Computed values

LiCuSn2TeSe2 in R3m
functional: HSE06
computed band gap: 0.7 eV

Sr₁₂Ca₄BiAs₃Te₁₀ in Pm, monoclinic
functional: HSE06
computed E_gap with SO coupling: 1.53 eV